DFT results

Task: estimate the DFT-r2SCAN result for YFeAl5 (space group P4/mmm).
Answer: Y 4d partial density of states at the Fermi level per eV per Y atom 0.33, Fe 3d partial density of states at the Fermi level per eV per Fe atom 0.63 and Al 3p partial density of states at the Fermi level per eV per Al atom 0.16

Task: estimate the DFT-r2SCAN result for Sc4RuRh2 (space group R-3m).
Answer: Sc 3d partial density of states at the Fermi level per eV per Sc atom 0.66, Ru 4d partial density of states at the Fermi level per eV per Ru atom 0.26 and Rh 4d partial density of states at the Fermi level per eV per Rh atom 0.095

Task: estimate the DFT-r2SCAN result for tetragonal BaPd2InSb (space group P4/nmm, tetragonal).
Answer: Ba 5d partial density of states at the Fermi level per eV per Ba atom 0.78, Pd 4d partial density of states at the Fermi level per eV per Pd atom 0.39, In 5s partial density of states at the Fermi level per eV per In atom 0.051, In 5p partial density of states at the Fermi level per eV per In atom 0.97, Sb 5s partial density of states at the Fermi level per eV per Sb atom 0.045 and Sb 5p partial density of states at the Fermi level per eV per Sb atom 0.80

Q: What does DFT-r2SCAN give for monoclinic Rh6PtAl (space group C2/m, monoclinic)?
A: The Rh 4d partial density of states at the Fermi level per eV per Rh atom is 1.22, the Pt 5d partial density of states at the Fermi level per eV per Pt atom is 1.13 and the Al 3p partial density of states at the Fermi level per eV per Al atom is 0.12.